{"formula": "monoclinic double perovskite Sr2YbNbO6", "xc": "DFT (r2SCAN)", "principal component of the electric field gradient at the strontium site [×10²¹ V/m²]": -4.52, "asymmetry parameter of the electric field gradient at Sr": 0.31, "Sr quadrupolar coupling magnitude [MHz]": 33.4, "max. NQR freq. (Sr) [MHz]": 5.52, "principal component of the electric field gradient at the niobium site [×10²¹ V/m²]": 1.30, "asymmetry parameter of the electric field gradient at Nb": 0.79}
{"formula": "TaC/H-terminated diamond(110) interface", "xc": "DFT (r2SCAN)", "interfacial energy per unit area (γ_int) [J/m2]": 1.59}
{"formula": "NaAlSe2 (sodium aluminum selenide)", "sg": "I4/mcm", "xc": "DFT (r2SCAN)", "first-neighbor distance r(Al–Se) [Å]": 2.41, "shortest Na–Na distance [Å]": 3.17}
{"formula": "Tl2PuS3 (thallium plutonium sulfide)", "sg": "P2_1/m", "xc": "r2SCAN+rVV10", "electron effective mass mn* (density of states) [m_e]": 9.3, "conduction band effective density of states Nc at 300 K [cm⁻³]": 7.1e+20, "E(next same-spin CB) − E(lowest CB) [eV]": 0.00, "effective mass (holes) [m_e]": 1.4, "valence band DOS mass [m_e]": 1.9, "Nv at 300 K [cm⁻³]": 6.7e+19}
{"formula": "CaRuCu intermetallic", "sg": "Imma", "xc": "DFT (r2SCAN)", "colour parameter L*": 82, "a* coordinate in CIELAB color space": 0.00, "CIELAB b*": 1, "metric chroma C*ab": 1}
{"formula": "Y3Co4Ge4 (yttrium cobalt germanide)", "sg": "Immm", "xc": "DFT (r2SCAN)", "mean Bader atomic volume of yttrium [Å^3]": 14.8, "mean Bader atomic volume of cobalt [Å^3]": 14.7, "mean Bader atomic volume of germanium [Å^3]": 21.2}
{"formula": "strontium fluorotitanate", "sg": "Fm-3m", "case": "constrained to the SrSnF6 lattice", "xc": "hybrid DFT (HSE06)", "calculated band gap [eV]": 7.01}
{"formula": "ZrS2/PtSSe van der Waals heterostructure", "xc": "HSE06 with r2SCAN's spin-orbit shift", "calculated band gap Eg of the bottom layer [eV]": 2.11, "calculated band gap Eg of the top layer [eV]": 1.98}